DFT results

According to r2SCAN+rVV10, P3RbSi5 [Pmmn, No. 59] has a net moment per formula unit of 0.00 μB.